At the G₀W₀@HSE06 level, BaGeSe3 [Cmce] shows a least direct gap by G0W0 from HSE06 of 2.48 eV and an excess of the least direct gap over the band gap by G0W0 from HSE06 of 0.20 eV.